crystal; space group; functional; average volume per atom [Å³/atom]
triclinic CrNpO₆H₂; P-1; r2SCAN+U; 10